First-principles data

We ran r2SCAN on HgCo2Gd2 (Cmmm, orthorhombic) and found that its ⟨ε2^inter⟩ (800–2500 nm) is 33.

When Cu2TeBr (P4mm, tetragonal) is calculated with r2SCAN+rVV10, the ⟨ε2^inter⟩ (800–2500 nm) is 2.4.

We ran r2SCAN+rVV10 on Ba3N2 (P-3m1) and found that its ⟨ε2^inter⟩ (800–2500 nm) is 10.

When Ni2NbTeSe2 (P21/m, monoclinic) is calculated with r2SCAN+rVV10, the ⟨ε2^inter⟩ (800–2500 nm) is 13.

We ran r2SCAN on Ga3Pt12Ti (P4/mmm, tetragonal) and found that its ⟨ε2^inter⟩ (800–2500 nm) is 30.

We ran r2SCAN on CuPd4Nb (C2/m, monoclinic) and found that its ⟨ε2^inter⟩ (800–2500 nm) is 36.

When Mo4V5Ta (P4/mmm, tetragonal) is calculated with r2SCAN, the ⟨ε2^inter⟩ (800–2500 nm) is 40.

We ran r2SCAN on AlFeRh2 (P4/mmm, tetragonal) and found that its ⟨ε2^inter⟩ (800–2500 nm) is 21.

We ran r2SCAN on Sn2AlLa2 (C2/m, monoclinic) and found that its ⟨ε2^inter⟩ (800–2500 nm) is 27.

We ran r2SCAN on Ga6Au3Y2 (P-62m, hexagonal) and found that its ⟨ε2^inter⟩ (800–2500 nm) is 37.

When Al8Ir2Mo (Immm, orthorhombic) is calculated with r2SCAN, the ⟨ε2^inter⟩ (800–2500 nm) is 15.